Experimentally, bulk CaTa2O6 (phase not stated) has a band gap of 4.0 eV. HSE06 gives the monoclinic calcium tantalum oxide CaTa2O6(010) surface (C2/m, No. 12) (7.6 Å film) a calculated band gap of 5.35 eV.
HSE06 predicts that monoclinic BaHBrCl (Pm, No. 6) has a calculated band gap of 6.29 eV.